LaTa3O9 (space group #12), substitutional Cl impurity at the O site, 4i site, fractional coordinates 0.32, 0, 0.0, growth regime where this defect forms most readily by r2SCAN with HSE06 band edges -> formation energy (E_F = E_g/2) -0.16 eV
Bi7Ta3O18 (space group #1), substitutional Co impurity at the Ta site, site 1a: 0.19 0.84 0.19 by r2SCAN with HSE06 band edges (remark: further charges may be stable) -> number of unpaired electrons (q = 0) 2, number of unpaired electrons (q = -1) 1, number of unpaired electrons (q = -2) 0.00, number of unpaired electrons (q = -3) 3